First-principles data

formula & symmetry & theory & calculated energy gap Eg in the insulating spin channel [eV] \\
\hline
Mn3IBr7 & Cm, #8 & r²SCAN+U+rVV10 & 3.27 \\
Nb2TaCaO8 & Cmmm, #65 & r²SCAN & 3.05 \\
Mn2AgTlBr8 & P-3, #147 & r²SCAN+U+rVV10 & 4.01 \\
Cr3K2S6 & C2/m, #12 & r²SCAN & 2.04 \\
TaBa3O6 & C2/m, #12 & r²SCAN & 4.64 \\